SrCuGa (P6̄2m, no. 189) was studied in DFT-r2SCAN, where its interband ε2 (0.5 eV) equals 67, its interband ε2 (0.75 eV) equals 42, its interband ε2 (1 eV) equals 26, its interband ε2 (1.25 eV) equals 24, its interband ε2 (1.5 eV) equals 19 and its interband ε2 (2 eV) equals 16.
the SiGe (Ge content 18.75%)–SiGe (Ge content 34.375%) heterointerface (substrate: Si₀.₇₅Ge₀.₂₅(001)) was studied in HSE06+SOC, where its electron barrier from the first layer into the second equals 0.127 eV, its hole barrier from the first layer into the second equals -0.138 eV, its calculated first layer's gap equals 1.007 eV and its calculated second layer's gap equals 0.996 eV.
Within PBEsol+DMFT at 600 K with a fixed double counting, paramagnetic, Hf5FePd14 (P4/m) (double counting: fixed, bands: pbesol, kelvin: 600) is found to have a paramagnet's gap by DMFT of 0.0 eV, a mass enhancement by DMFT of 3.04, an electronic heat capacity coefficient γ by DMFT, per formula unit of 100.5 mJ/(mol K²), a paramagnet's largest lasting local moment along one axis by DMFT of 1.56 μB and a largest instantaneous local moment along one axis by DMFT of 2.12 μB.
monoclinic YTaO₄ (001) on monoclinic InGa₃N₄ (010) [wurtzite (11-20)] was studied in r2SCAN+rVV10 with HSE06 band edges, where its valence offset (film less substrate) equals -1.71 eV and its conduction offset (film less substrate) equals 1.74 eV.